First-principles data

With r2SCAN+SOC, we obtain for Na2PdPtO4 (P2/m, #10) a valence spin splitting of 0.00 meV, a valence spin splitting coefficient α of 0.00 eV Å, a conduction spin splitting of 0.00 meV and a conduction spin splitting coefficient α of 0.00 eV Å.

With DFT (r2SCAN), we obtain for Nd2O2Se (P-3m1, #164) an electron density of states mass of 0.99 m_e, an effective density of conduction states at 300 K of 2.5e+19 per cm³, a distance to the next conduction band of 2.12 eV, a hole mass of 0.87 m_e, a hole density of states mass of 2.0 m_e and an effective density of valence states at 300 K of 6.9e+19 per cm³.

Calculations on LaCoN3 (P-1, #2) with DFT (r2SCAN) yield an electron density of states mass of 2.5 m_e, an effective density of conduction states at 300 K of 1e+20 per cm³, a distance to the next conduction band of its spin of 0.12 eV, a hole mass of 13 m_e, a hole density of states mass of 14 m_e and an effective density of valence states at 300 K of 1.3e+21 per cm³.

With r2SCAN+SOC, we obtain for MgSn2O3 (Pnma, #62) a undoped conductivity over relaxation time (a, 600 K) of 2e-05 ×10¹⁸ per Ω m s, a undoped conductivity over relaxation time (a, 900 K) of 0.0023 ×10¹⁸ per Ω m s, a undoped conductivity over relaxation time (b, 600 K) of 1.9e-05 ×10¹⁸ per Ω m s, a undoped conductivity over relaxation time (b, 900 K) of 0.0022 ×10¹⁸ per Ω m s, a undoped conductivity over relaxation time (c, 600 K) of 5.3e-05 ×10¹⁸ per Ω m s and a undoped conductivity over relaxation time (c, 900 K) of 0.0053 ×10¹⁸ per Ω m s.